InIr2Ge [#123] was studied in DFT (r2SCAN), where its ρ equals 15.25 g/cm3, its mean nearest-neighbour distance equals 2.671 angstrom, its cell parameter a equals 2.966 angstrom, its c equals 7.078 angstrom and its ⟨dNN⟩ (Ge site, 8-fold coordination) equals 2.592 angstrom.
Ag3Ni [#12] was studied in DFT-PBEsol, where its cell parameter a equals 4.828 angstrom, its length of lattice vector b equals 2.780 angstrom, its c equals 9.142 angstrom, its ρ equals 10.51 g/cm3, its mean nearest-neighbour distance equals 2.679 angstrom and its Ag–neighbour distance averaged over the 12 closest atoms equals 2.795 angstrom.
Within vdW-DF3-opt2, AlWS4 [#65] is found to have a mean density of states in a window of roughly ±0.4 eV centred on EF of 0.543 states/eV per atom.
Within DFT (r2SCAN), Rh4Mg4ScLu [#65] is found to have a mean atomic volume of 17.1 Å³/atom.
Sn2Hf5 [#63] was studied in DFT (r2SCAN), where its ħω_p (intraband, unscreened) equals 2.96 eV, its minimum unscreened plasma energy over polarizations equals 1.49 eV, its first (lowest) plasmon energy equals 16.32 eV, its solar absorptance of an opaque sample equals 46 %, its visible light transmittance of a 10 nm film equals 25 % and its hyperbolic window width equals 0.00 eV.
Within DFT (r2SCAN), BaMgRhGa2 [P4/mmm] is found to have a N_5d(EF) of Ba in states/(eV·Ba atom) of 1.13, a N_4d(EF) of Rh in states/(eV·Rh atom) of 0.52, a N_4s(EF) of Ga in states/(eV·Ga atom) of 0.019 and a N_4p(EF) of Ga in states/(eV·Ga atom) of 0.36.
Within DFT (r2SCAN), double perovskite IrCaBa2O6 is found to have a mean Ir spin magnetic moment including the spin polarization it induces of 2.82 μ_B.
stannite SnCdCu2S4 was studied in r2SCAN + spin-orbit coupling (remark: The undoped crystal's own electrons and holes change the coefficient by 10 μV/K or more up to 10¹⁸ per cm³ at 300 K, up to 10¹⁹ at 600 K and up to 10²⁰ at 900 K, and the second set's often at heavier doping and lower temperature too. Those values, of which some even have their sign reversed, hang on the gap, and on giving electrons and holes the same relaxation time. r2SCAN usually makes a gap too narrow. HSE06 gives these bands a gap of 1.07 eV), where its Sa (undoped, 300 K) equals -346 uV/K, its Sa (undoped, 600 K) equals -148 uV/K, its Sa (undoped, 900 K) equals -91 uV/K, its Seebeck coefficient along c at zero doping and T = 300 K equals -383 uV/K, its Seebeck coefficient along c at zero doping and T = 600 K equals -184 uV/K and its Seebeck coefficient along c at zero doping and T = 900 K equals -129 uV/K.